First-principles data

According to r²SCAN+rVV10, amorphous Si57Al43 oxynitride with 10% N (remark: a learned potential made the glass) has a Cahill-Pohl minimum thermal conductivity at 300 K of 1.3 W/(m K), a Cahill-Pohl minimum thermal conductivity at high temperature of 1.6 W/(m K), a longitudinal speed of sound of 7.02 km/s and a transverse speed of sound of 4.07 km/s. At the r²SCAN+rVV10 level, a-GaGeSe (atomic ratio Ga:Ge:Se = 15:30:55) (remark: a learned potential made the glass; its conductivities tend to be high) shows a Cahill-Pohl minimum thermal conductivity at 300 K of 0.36 W/(m K), a Cahill-Pohl minimum thermal conductivity at high temperature of 0.36 W/(m K), a longitudinal speed of sound of 2.78 km/s and a transverse speed of sound of 1.55 km/s. At the r²SCAN+rVV10 level, a-Ta–La–O (23.3 at.% Ta, 7.4 at.% La and 69.3 at.% O) (remark: a learned potential made the glass) shows a Cahill-Pohl minimum thermal conductivity at 300 K of 0.73 W/(m K), a Cahill-Pohl minimum thermal conductivity at high temperature of 0.78 W/(m K), a longitudinal speed of sound of 3.99 km/s and a transverse speed of sound of 2.12 km/s. According to r²SCAN+rVV10, amorphous As20In8Se46Te26 (remark: a learned potential made the glass; its conductivities tend to be high) has a Cahill-Pohl minimum thermal conductivity at 300 K of 0.26 W/(m K), a Cahill-Pohl minimum thermal conductivity at high temperature of 0.26 W/(m K), a longitudinal speed of sound of 2.25 km/s and a transverse speed of sound of 1.20 km/s.